[r²SCAN] Li3NpS6Sc2 in C2/m: formation energy = -1.97 eV/atom
[r²SCAN] Mg2O4Zr in Imma: static dielectric constant = 13.0
[r²SCAN] CGe2Si11 in Imm2, +2.4% biaxial strain in the (100) plane, other dimensions held: ⟨dNN⟩ = 2.317 Å, smallest first-neighbour distance of carbon = 2.134 Å, maximum first-shell bond length around carbon = 2.175 Å
[r²SCAN shifted to the HSE06 gap] Ag2Ca2F7 in C2/m: direct absorption onset at α = 10 μm⁻¹ = 1.46 eV
[r²SCAN] CuAuZnGeS4 in I-4: a = 5.405 Å, lattice parameter c = 10.85 Å, density = 5.521 g/cc, ⟨dNN⟩ = 2.303 Å
[r²SCAN] Al7Au4Ca3 in C2/m: n(Au 5d) per atom summed over filled states = 9.6, centroid of the occupied Au 5d PDOS (EF = 0) = -5.65 eV, n(Al 3p) per atom summed over filled states = 2.5, centroid of the occupied Al 3p PDOS (EF = 0) = -3.30 eV
[r²SCAN shifted to the HSE06 gap + SOC] Bi2Br9Cs3 perovskite: calculated onset energy in excess of the band gap Eg = 0.16 eV, direct absorption onset at α = 10 μm⁻¹ = 2.62 eV, α_dir(589 nm) = 0.00 per μm, ideal solar cell efficiency for a 0.5 μm thick absorber with direct absorption only = 12.8 %
[r²SCAN] AlAsO4 in P3_121: bulk modulus divided by modulus of rigidity = 1.28, longitudinal speed of sound = 4.60 km/s, transverse elastic wave velocity vt = 2.85 km/s, average speed of sound = 3.14 km/s, Debye characteristic temperature = 390 K, minimum phonon thermal conductivity = 1.0 W/(m·K)